When Br<sub>15</sub>RhZr<sub>6</sub> (Im-3m) is calculated with r²SCAN+rVV10 shifted to the HSE06 gap, the direct absorption at 589 nm is 16 per μm and the efficiency of an ideal solar cell 0.5 μm thick by direct absorption is 30.6 %.